First-principles data

formula, symmetry, method, remark, result
β-SeO2, -, r2SCAN meta-GGA, signs depend on the cell's orientation, frequency-doubling coefficient d33 -7.86 pm/V; frequency-doubling coefficient d31 -5.92 pm/V; frequency-doubling coefficient d32 -0.90 pm/V
CaB3O5(OH), Pna2_1, r2SCAN meta-GGA, signs depend on the cell's orientation, frequency-doubling coefficient d32 -0.86 pm/V; frequency-doubling coefficient d33 0.69 pm/V; frequency-doubling coefficient d31 0.41 pm/V
Zn2GaO2N, Cmc21, r2SCAN meta-GGA, signs depend on the cell's orientation, frequency-doubling coefficient d33 6.79 pm/V; frequency-doubling coefficient d31 -3.19 pm/V; frequency-doubling coefficient d32 -2.93 pm/V
P2TeSe6, R3, r2SCAN meta-GGA, signs depend on the cell's orientation, frequency-doubling coefficient d22 -71.1 pm/V; frequency-doubling coefficient d33 66.3 pm/V; frequency-doubling coefficient d31 11.5 pm/V; frequency-doubling coefficient d11 3.19 pm/V
Ag3SI, R3, r2SCAN meta-GGA, signs depend on the cell's orientation, frequency-doubling coefficient d33 31.6 pm/V; frequency-doubling coefficient d11 16.0 pm/V; frequency-doubling coefficient d31 3.08 pm/V; frequency-doubling coefficient d22 0.90 pm/V
K2S3, Cmc2_1, r2SCAN meta-GGA, signs depend on the cell's orientation, frequency-doubling coefficient d33 -45.3 pm/V; frequency-doubling coefficient d31 -39.7 pm/V; frequency-doubling coefficient d32 -3.57 pm/V
LaP3O9, C222_1, r2SCAN meta-GGA, signs depend on the cell's orientation, frequency-doubling coefficient d14 -0.45 pm/V
Mg4CdTe5, P3m1, r2SCAN meta-GGA, signs depend on the cell's orientation, frequency-doubling coefficient d33 -14.6 pm/V; frequency-doubling coefficient d31 7.54 pm/V; frequency-doubling coefficient d22 -5.78 pm/V
HgZn3S4, P-43m, r2SCAN meta-GGA, signs depend on the cell's orientation, frequency-doubling coefficient d14 20.5 pm/V
MgMo2O7, P2_1, r2SCAN meta-GGA, signs depend on the cell's orientation, frequency-doubling coefficient d16 1.24 pm/V; frequency-doubling coefficient d22 0.53 pm/V; frequency-doubling coefficient d14 -0.35 pm/V; frequency-doubling coefficient d23 0.04 pm/V
Zr3SiO8, I-42m, r2SCAN meta-GGA, signs depend on the cell's orientation, frequency-doubling coefficient d14 3.81 pm/V
Zn3GaB6PO12, R3m, r2SCAN meta-GGA, signs depend on the cell's orientation, frequency-doubling coefficient d22 0.68 pm/V; frequency-doubling coefficient d31 -0.48 pm/V; frequency-doubling coefficient d33 0.25 pm/V